Simulation summary

MnCuP (P$\bar{6}$2m, no. 189)
functional: rev-vdW-DF2
remark: other calculations of this phase find no net moment
total spin moment per formula unit: 2.47 μB

chromium disulfide (CrS$_{2}$) (Fd$\bar{3}$m, no. 227)
functional: DFT (LDA)
total magnetic moment: 2.02 μB per formula unit

AlSF (P4$_{2}$/mmc, no. 131)
functional: DFT (r2SCAN)
magnetic moment: 0.00 μB/formula unit

Bi2MnSe4 (C2/m)
functional: DFT (r2SCAN)
net magnetic moment: 0.00 μB/formula unit

YTaNb$_{2}$O$_{6}$ (Amm2, no. 38)
functional: DFT (r2SCAN)
magnetic moment: 0.00 μB per formula unit

Hg$_{2}$Mo$_{2}$O$_{7}$ (P$\bar{1}$, no. 2)
functional: r²SCAN+rVV10
net magnetic moment: 0.00 μB per formula unit

tetragonal UFe2Ge2 (I4/mmm, tetragonal)
functional: DFT (LDA)
magnetic moment per formula unit: 0.44 μB

LiNbB$_{2}$H (Pmmn, no. 59)
functional: DFT (r2SCAN)
magnetic moment: 0.00 μB/formula unit